Computed values

We ran DFT-PBEsol on CN$_{2}$Ta$_{2}$W in Cm, monoclinic and found that its cell volume V is 126.6 Å³, its number of formula units Z is 2 and its volume per atom is 10.55 Å³.

We ran DFT-PBEsol on Sr2TiSnO6 in I4/m and found that its cell volume V is 254.4 Å³ and its number of formula units Z is 2.

When AgCo$_{2}$Sn$_{4}$ in R$\bar{3}$m, rhombohedral is calculated with DFT-r2SCAN, the cell volume V (hexagonal axes) is 410.3 Å³ and the number of atoms in the cell is 21.

We ran AM05 on AlPTe2Se2 in P1 and found that its cell volume V (Z = 1) is 178.8 Å³ and its volume per atom is 29.81 Å³.

When N$_{6}$Zr$_{5}$ in P6$_{3}$/mcm, hexagonal is calculated with DFT-r2SCAN, the cell volume V (Z = 2) is 284.7 Å³.

When Ge$_{5}$MgMn$_{6}$Sn in P$\bar{6}$m2, hexagonal is calculated with DFT-PBEsol, the cell volume V (Z = 1) is 184.4 Å³ and the volume per atom is 14.19 Å³.

We ran rVV10 on CaCl$_{4}$Mn in P2/m, monoclinic and found that its cell volume V (Z = 1) is 150.0 Å³.

We ran SCAN on AsAu$_{3}$Se$_{3}$ in R3c, rhombohedral and found that its cell volume V (hexagonal axes, 42 atoms) is 998.9 Å³.

We ran DFT (LDA) on NbVO4 in P-6m2 and found that its cell volume V is 65.50 Å³ and its number of formula units Z is 1.

When B$_{2}$CoPt in Pmn2$_{1}$, orthorhombic is calculated with MACE-MPA-0 (machine-learned potential), the cell volume V (Z = 2) is 78.35 Å³.

We ran DFT-r2SCAN on In2BiTe in Cmcm and found that its cell volume V is 531.9 Å³, its number of formula units Z is 4 and its volume per atom is 33.25 Å³.

When BZr in Pnma, orthorhombic is calculated with DFT-PBEsol, the cell volume V is 105.7 Å³, the number of formula units Z is 4 and the volume per atom is 13.22 Å³.

We ran DFT-r2SCAN on Hf4Se in I-42d and found that its cell volume V is 423.4 Å³ and its number of atoms in the cell is 20.

We ran MACE-MPA-0 (machine-learned potential) on AlLa$_{4}$Zn$_{2}$ in R$\bar{3}$m, rhombohedral and found that its cell volume V (hexagonal axes, 21 atoms) is 610.2 Å³ and its volume per atom is 29.05 Å³.

We ran DFT-r2SCAN on ordered Ta$_{0.5}$Nb$_{0.5}$N in P$\bar{3}$m1, trigonal and found that its cell volume V (4 atoms) is 43.32 Å³.

We ran MACE-MPA-0 (machine-learned potential) on Fe$_{6}$Ge$_{3}$LiSi in R3m, rhombohedral and found that its cell volume V (hexagonal axes, 33 atoms) is 418.4 Å³.